First-principles data

Q: What does r²SCAN+rVV10 with HSE06 band edges give for HoNiSb (100) on an InBr (010) substrate (remark: 4f levels left out)?
A: The valence offset (film less substrate) is 0.12 eV and the conduction offset (film less substrate) is -0.77 eV.

Task: estimate the r²SCAN+rVV10 with HSE06 band edges result for BeO (11-20) on a Ba5Sb4 (001) substrate.
Answer: valence offset (film less substrate) -5.71 eV and conduction offset (film less substrate) 3.17 eV

Task: estimate the r²SCAN+rVV10 result for CuInSe2 (101) on a ZnGeAs2 (101) substrate, fit 2 (remark: this method missed its lab check).
Answer: valence offset (film less substrate) -0.21 eV and conduction offset (film less substrate) -0.79 eV

Task: estimate the r²SCAN+rVV10 result for BAs (111)B on a BeS (111)A substrate, fit 4 (remark: not checked against measurements).
Answer: valence offset (film less substrate) 1.85 eV